First-principles data

## HfZr2Sb2 (space group P4/mbm)
r2SCAN results
energy above hull: 69 meV/atom
cohesive energy: 5.24 eV/atom
states at Fermi level: 0.44 per eV per atom
unenhanced Sommerfeld coefficient: 5.20 mJ/(mol K²)
density: 8.93 g/cm³
formation energy with spin-orbit coupling: -0.679 eV/atom

## niobium platinum germanide NbPtGe (space group P-6m2), (11-20) surface, 6.5 Å film
PBEsol+DMFT results
electronic heat capacity coefficient γ: 9.666 mJ/(mol K²)

## Nb9Te8 (space group P1)
r2SCAN results
energy above hull: 0.0 meV/atom
cohesive energy: 4.96 eV/atom
states at Fermi level: 0.50 per eV per atom
unenhanced Sommerfeld coefficient: 19.9 mJ/(mol K²)
density: 7.48 g/cm³
formation energy with spin-orbit coupling: -0.480 eV/atom

## manganese tungsten carbide MnWC$_{2}$ (space group P6$_{3}$/mmc), on the lattice of MnWN2
PBEsol+DMFT results
electronic heat capacity coefficient γ: 8.872 mJ/(mol K²)

## non-crystalline Ta$_{0.58}$Bi$_{0.34}$Ti$_{0.08}$O$_{x}$
r2SCAN+rVV10 results
remark: a learned potential made the glass
vibrational entropy at 300 K: 2.73 k_B per atom
zero-point energy: 65.8 meV/atom

## Zr$_{5}$Ge$_{3}$N (space group P6$_{3}$/mcm)
r2SCAN results
energy above hull: 0.0 meV/atom
cohesive energy: 6.16 eV/atom
states at Fermi level: 0.39 per eV per atom
unenhanced Sommerfeld coefficient: 8.19 mJ/(mol K²)
density: 7.29 g/cm³

## AlB2-type TiU$_{2}$
r2SCAN results
energy above hull: 0.0 meV/atom
cohesive energy: 5.30 eV/atom
states at Fermi level: 1.39 per eV per atom
unenhanced Sommerfeld coefficient: 9.87 mJ/(mol K²)
density: 16 g/cm³
formation energy with spin-orbit coupling: -0.102 eV/atom
expt.: density 15.22 g/cm³

## Zr-Mn-Rh compound Zr$_{2}$MnRh (space group Fm-3m)
r2SCAN results
energy above hull: 132 meV/atom
cohesive energy: 5.38 eV/atom
states at Fermi level: 1.07 per eV per atom
unenhanced Sommerfeld coefficient: 10.04 mJ/(mol K²)
density: 7.87 g/cm³

## HfTaNbWC4 (space group Cm), -1.5% uniaxial strain along [001]
PBEsol+DMFT results
electronic heat capacity coefficient γ: 5.976 mJ/(mol K²)

## MoIrGe (space group F-43m), on the lattice of TiIrGe
PBEsol+DMFT results
electronic heat capacity coefficient γ: 7.806 mJ/(mol K²)

## V12RhGa3 (space group Pmmm)
r2SCAN results
energy above hull: 24 meV/atom
cohesive energy: 4.65 eV/atom
states at Fermi level: 1.03 per eV per atom
unenhanced Sommerfeld coefficient: 39.0 mJ/(mol K²)
density: 7.11 g/cm³

## yttrium scandium iridium telluride Y$_{3}$Sc$_{3}$IrTe$_{2}$ (space group P-62m)
r2SCAN results
energy above hull: 8 meV/atom
cohesive energy: 5.01 eV/atom
states at Fermi level: 0.76 per eV per atom
unenhanced Sommerfeld coefficient: 16.20 mJ/(mol K²)
density: 6.37 g/cm³
formation energy with spin-orbit coupling: -0.994 eV/atom

## Fe$_{2}$Sr$_{3}$GeO$_{9}$ (space group P-3m1)
r2SCAN+U results
energy above hull: 34 meV/atom
states at Fermi level: 0.18 per eV per atom
unenhanced Sommerfeld coefficient: 6.5 mJ/(mol K²)
density: 5.77 g/cm³

## protactinium plutonium phosphide PaPuP$_{2}$ (space group R-3m)
r2SCAN results
energy above hull: 0.0 meV/atom
cohesive energy: 5.61 eV/atom
states at Fermi level: 0.68 per eV per atom
unenhanced Sommerfeld coefficient: 6.44 mJ/(mol K²)
density: 9.84 g/cm³
formation energy with spin-orbit coupling: -1.538 eV/atom

## SrYTe2 (space group R-3m)
r2SCAN+rVV10 results
energy above hull: 37 meV/atom
cohesive energy: 4.60 eV/atom
states at Fermi level: 0.44 per eV per atom
unenhanced Sommerfeld coefficient: 4.12 mJ/(mol K²)
density: 5.55 g/cm³
formation energy with spin-orbit coupling: -1.763 eV/atom

## V-Co-Pd compound VCoPd$_{6}$ (space group P4/mmm)
r2SCAN results
energy above hull: 31 meV/atom
cohesive energy: 4.40 eV/atom
states at Fermi level: 1.02 per eV per atom
unenhanced Sommerfeld coefficient: 19.28 mJ/(mol K²)
density: 10.8 g/cm³

## ScZr2P3 (space group Pnma)
r2SCAN results
energy above hull: 17 meV/atom
cohesive energy: 5.85 eV/atom
states at Fermi level: 0.37 per eV per atom
unenhanced Sommerfeld coefficient: 5.16 mJ/(mol K²)
density: 4.78 g/cm³

## face-centered cubic Co
r2SCAN, quasi-harmonic to first order, at constant pressure, with the electrons' part, if any results
heat capacity at constant pressure at 300 K by r2SCAN: 23.6 J/(mol K)
expt.: Co (hcp, P63/mmc): heat capacity 24.81 J/(mol K)

## barium calcium gold silicide BaCaAuSi$_{3}$ (space group Fmmm)
r2SCAN results
energy above hull: 47 meV/atom
cohesive energy: 4.22 eV/atom
states at Fermi level: 0.18 per eV per atom
unenhanced Sommerfeld coefficient: 2.58 mJ/(mol K²)
density: 5.30 g/cm³
formation energy with spin-orbit coupling: -0.638 eV/atom

## TiYPO (space group P4/nmm), on the lattice of YRuPO
PBEsol+DMFT results
electronic heat capacity coefficient γ: 4.852 mJ/(mol K²)

## Au2ZnSb (space group C2/m)
r2SCAN results
energy above hull: 109 meV/atom
cohesive energy: 2.75 eV/atom
states at Fermi level: 0.35 per eV per atom
unenhanced Sommerfeld coefficient: 3.28 mJ/(mol K²)
density: 12.22 g/cm³
formation energy with spin-orbit coupling: -0.037 eV/atom

## Hf-Ti-Fe compound Hf$_{3}$TiFe$_{8}$ (space group R3m), +0.75% biaxial strain in the (10-10) plane
PBEsol+DMFT results
electronic heat capacity coefficient γ: 110.12 mJ/(mol K²)

## Sr-Ag-Al compound Sr$_{3}$Ag$_{3}$Al (space group C2/m)
r2SCAN results
energy above hull: 24 meV/atom
cohesive energy: 2.78 eV/atom
states at Fermi level: 0.63 per eV per atom
unenhanced Sommerfeld coefficient: 10.36 mJ/(mol K²)
density: 5.00 g/cm³

## V-Fe-Pt compound VFe$_{2}$Pt$_{2}$ (space group C2/m)
PBEsol+DMFT results
electronic heat capacity coefficient γ: 51.20 mJ/(mol K²)

## Ir-Co-Al compound Ir$_{2}$CoAl$_{3}$ (space group P4/mmm)
PBEsol+DMFT results
electronic heat capacity coefficient γ: 6.294 mJ/(mol K²)

## thallium erbium selenide TlErSe$_{2}$ (space group R-3m)
r2SCAN+rVV10 results
vibrational entropy (50 K): 38.0 J/(mol K)
vibrational entropy (100 K): 85.6 J/(mol K)
vibrational entropy (200 K): 147.2 J/(mol K)
vibrational entropy (298 K): 185.6 J/(mol K)
vibrational entropy (600 K): 254.4 J/(mol K)
vibrational entropy (1000 K): 305.2 J/(mol K)

## non-crystalline silicon aluminum boron barium oxynitride (Si$_{0.57}$Al$_{0.23}$B$_{0.12}$Ba$_{0.08}$O$_{0.732}$N$_{0.675}$)
r2SCAN+rVV10 results
remark: a learned potential made the glass
vibrational entropy at 300 K: 1.59 k_B per atom
zero-point energy: 103 meV/atom

## Y-Rh-Ir-Al compound Y$_{2}$RhIrAl (space group Imm2)
r2SCAN results
energy above hull: 0.0 meV/atom
cohesive energy: 5.85 eV/atom
states at Fermi level: 0.49 per eV per atom
unenhanced Sommerfeld coefficient: 5.80 mJ/(mol K²)
density: 8.25 g/cm³
formation energy with spin-orbit coupling: -0.968 eV/atom

## CsSrAg2Te4 (space group I4mm)
r2SCAN+rVV10 results
energy above hull: 9 meV/atom
cohesive energy: 3.22 eV/atom
states at Fermi level: 0.24 per eV per atom
unenhanced Sommerfeld coefficient: 4.56 mJ/(mol K²)
density: 6.18 g/cm³
formation energy with spin-orbit coupling: -0.836 eV/atom

## nickel selenide Ni$_{3}$Se$_{4}$ (space group Fd-3m), +0.5% biaxial strain in the (001) plane
PBEsol+DMFT results
electronic heat capacity coefficient γ: 15.533 mJ/(mol K²)

## Y2ZrSb3 (space group I4/mmm)
r2SCAN+rVV10 results
energy above hull: 67 meV/atom
cohesive energy: 4.99 eV/atom
states at Fermi level: 0.33 per eV per atom
unenhanced Sommerfeld coefficient: 4.68 mJ/(mol K²)
density: 6.35 g/cm³
formation energy with spin-orbit coupling: -1.151 eV/atom

## Hf-Mo compound HfMo$_{4}$ (space group C2/m)
r2SCAN results
energy above hull: 95 meV/atom
cohesive energy: 5.78 eV/atom
states at Fermi level: 0.54 per eV per atom
unenhanced Sommerfeld coefficient: 6.30 mJ/(mol K²)
density: 11.29 g/cm³
formation energy with spin-orbit coupling: -0.007 eV/atom